First-principles data

formula  symmetry  case  theory  electron effective mass [mₑ]  lab value
Na2MnZr2S6  C2/m, #12  -  r²SCAN  1.00  -
neon  Fm-3m, #225  -  r²SCAN+D4  0.76  Ne (solid, Fm-3m): electron mass 0.5 m_e (from Wannier series of methyl iodide impurity, impurity absorption spectra)
Zn3InAlS6  R3  -  optB88-vdW  0.24  -
PbCdSe2  P6_3mc, #186  -4.5% uniaxial strain along [11-20]  r²SCAN  0.29  -
Ba2Cu2ThSe5  C2/m, #12  -  r²SCAN+rVV10  0.55  -
lanthanum zirconate  Fd-3m, #227  -1.2% biaxial strain in the (111) plane  r²SCAN  1.08  -
KNa3Pa2S6  C2/m, #12  -  r²SCAN  7.50  -
SiP  R3m  -  r²SCAN+rVV10  0.32  -
B5PAs3Sb  R3m, #160  +1% biaxial strain in the (0001) plane  GGA-PBEsol  0.33  -
LaNiO6I  P312, #149  -  r²SCAN+rVV10  0.78  -
In2Ga3P4As  R3m  -  HSE12s  0.13  -
In2AlF9  P321, #150  -  r²SCAN  0.53  -
Ag2SnTiTe4  Fmm2, #42  -  HSE  1.10  -
RbNaPuO3  P2_1/m, #11  -  r²SCAN  38.00  -
Ba2RuO3  Immm, #71  -  r²SCAN  1.20  -
Ba4SbAsO  Cmcm, #63  -  r²SCAN+rVV10  0.28  -
Sr5Bi3H  I4/mcm, #140  -  r²SCAN+rVV10  0.54  -
C2H6CuISe  P21/c  -  r²SCAN+rVV10  0.97  -
wattersite Hg5CrO6  -  -  r²SCAN+U  0.41  -
SrCa3Hf4O12  Pm, #6  -  r²SCAN  0.88  -
Li7VAs4  C2/c, #15  -  r²SCAN  2.60  -
GePSe  Pnna, #52  -  r²SCAN+rVV10  0.88  -
C6H7NS  Pc, #7  -  r²SCAN+rVV10  1.50  -
TlHgAs3S6  P21/c  -  r²SCAN  0.74  -